Computed values

Lu₂S₂O₆ClF in #6 / SevenNet-0 (machine-learned potential) / isotropic shear modulus μ (Hill approximation): 19.46 GPa / polycrystalline Young's modulus (Hill): 50.89 GPa / maximum phonon frequency at Γ (simulation cell): 928.4 cm-1 / Poisson's ratio (Voigt–Reuss–Hill average): 0.307 / aggregate compressional wave velocity V_P: 3.995 km/s / speed of sound (shear waves, polycrystal): 2.107 km/s
VAl₂AsO₈ in #216 / MACE-MPA-0 (machine-learned potential) / isotropic shear modulus μ (Hill approximation): 57.30 GPa / polycrystalline Young's modulus (Hill): 155.6 GPa / maximum phonon frequency at Γ (simulation cell): 975.9 cm-1 / ΔH_mix relative to AlVO₄ (Fd3̄m) and AlAsO₄ (Fd3̄m): -14.77 meV/atom / Poisson's ratio (Voigt–Reuss–Hill average): 0.357
BaNa₂O₂ in #164 / MACE-MPA-0 (machine-learned potential) / isotropic shear modulus μ (Hill approximation): 31.29 GPa / polycrystalline Young's modulus (Hill): 77.92 GPa / C11: 90.04 GPa / C12: 27.86 GPa / C13: 34.72 GPa / C33: 84.21 GPa
IrSr₃C₃P₂N in #6 / DFT (PBEsol) / isotropic shear modulus μ (Hill approximation): 17.40 GPa / polycrystalline Young's modulus (Hill): 44.25 GPa / Poisson's ratio (Voigt–Reuss–Hill average): 0.272 / aggregate compressional wave velocity V_P: 3.478 km/s / speed of sound (shear waves, polycrystal): 1.947 km/s / Debye characteristic temperature from elastic data: 235.7 K
NiCuAg₂ in #35, (2,2) superlattice / PET-OMat-S (machine-learned potential) / isotropic shear modulus μ (Hill approximation): 36.12 GPa / polycrystalline Young's modulus (Hill): 98.34 GPa / Poisson's ratio (Voigt–Reuss–Hill average): 0.361 / aggregate compressional wave velocity V_P: 4.139 km/s / speed of sound (shear waves, polycrystal): 1.930 km/s / Debye characteristic temperature from elastic data: 265.5 K
HgBe₃S₄ in #215 / PET-OMAD-S (machine-learned potential) / isotropic shear modulus μ (Hill approximation): 41.29 GPa / polycrystalline Young's modulus (Hill): 106.7 GPa / maximum phonon frequency at Γ (simulation cell): 561.4 cm-1 / ΔH_mix relative to BeS (F4̄3m) and HgS (F4̄3m): 88.59 meV/atom / Poisson's ratio (Voigt–Reuss–Hill average): 0.292 / aggregate compressional wave velocity V_P: 5.624 km/s
ZnCu₂I₄ in #111 / PET-OMat-S+D3(BJ) (machine-learned potential) / isotropic shear modulus μ (Hill approximation): 13.13 GPa / polycrystalline Young's modulus (Hill): 34.39 GPa / C11: 40.33 GPa / C12: 24.21 GPa / C13: 25.88 GPa / C33: 38.97 GPa
Cd₂Si₂BiAs₃ in #5 / PET-MAD-S 1.6 (machine-learned potential) / isotropic shear modulus μ (Hill approximation): 27.63 GPa / polycrystalline Young's modulus (Hill): 71.35 GPa / Poisson's ratio (Voigt–Reuss–Hill average): 0.291 / aggregate compressional wave velocity V_P: 4.061 km/s / speed of sound (shear waves, polycrystal): 2.205 km/s / Debye characteristic temperature from elastic data: 246.9 K